Computed values

Compound & Symmetry & Method & Result \\
\hline
MAX-phase Mo$_{2}$GaC & - & r2SCAN with the coupling to phonons & electronic heat capacity coefficient calculated with r2SCAN, after any correction for spin-orbit interaction 9.71 mJ/(mol K²) \\
Hf$_{2}$ZnN & Cmcm & Eliashberg theory (on r2SCAN's linear response, with PBEsol's spin-orbit correction) & electronic heat capacity coefficient calculated with r2SCAN, after any correction for spin-orbit interaction 6.42 mJ/(mol K²); anisotropic Eliashberg Tc with the r2SCAN functional (incl. SOC correction, if any) 2.9 K; electron-phonon mass enhancement parameter λ 0.61; r2SCAN-based isotropic Migdal–Eliashberg critical temperature corrected for spin-orbit interaction where applicable 2.4 K; r2SCAN Fermi-surface spread of the superconducting gap Δ$_{k}$, including any spin-orbit correction 65 %; clean-limit London penetration depth (r2SCAN, with any spin-orbit correction) 74 nm \\